First-principles data

r2SCAN run on tetragonal Sc5Zn4Al intermetallic in P4/mmm, No. 123 finished: V_zz at the Al nucleus = -0.85 ×10²¹ V/m², electric field gradient asymmetry η at the aluminum nucleus = 0.00, absolute value of the nuclear quadrupole coupling constant of aluminum = 3.02 MHz, max. NQR freq. (Al) = 0.907 MHz